LaCu9Al2 (I41/amd) by r²SCAN => mean La Bader volume 20.7 Å³, mean Cu Bader volume 14.8 Å³, mean Al Bader volume 7.8 Å³
TiSn2O6 (P42/mnm) by a learned potential, at 300 K with vibrations, on a structure that the potential relaxed and DFT didn't => mean atomic volume at T = 300 K from a machine-learned force field with lattice vibrations 11.41 A^3/atom
La4Ga2O9 (P21/c) by HSE06 => computed min. direct gap 5.35 eV
BeS (110) [F-43m] with a Sc2O3 (110) [Ia-3] overlayer by r2SCAN+rVV10 => work of separation W_sep 1.89 J m⁻², shortest interatomic distance across the interface 1.57 angstrom, interface dipole (ID) -2.78 eV
amorphous Si0.8Tm0.2O1.9 on Si by dielectric-dependent PBE0 (remark: a learned potential made the glass; this method failed its lab check; 4f levels left out) => computed electronic band gap of the insulating layer 8.405 eV
Li2CaLa2Ta2SiO12 (I41/acd) by r²SCAN => bulk modulus B0 122 GPa
CaCdSi (F-43m), (111) surface by r2SCAN+rVV10 => γ_surf 0.7 J m⁻²
NiPt(BO3)2 (R-3) by r2SCAN+U => 1D u_rms(Ni) at 0 K 0.038 angstrom, 1D u_rms(Pt) at 0 K 0.024 angstrom, 1D u_rms(B) at 0 K 0.049 angstrom, 1D u_rms(O) at 0 K 0.050 angstrom